Computed values

| formula | symmetry | functional | m_e* [m₀] |
|---|---|---|---|
| V2HoK3O8 | P-3m1, trigonal | r²SCAN | 1.80 |